La5In3Br (P63/mcm) | r2SCAN+rVV10 | surface energy for the energetically favored orientation and termination: 0.83 J/m^2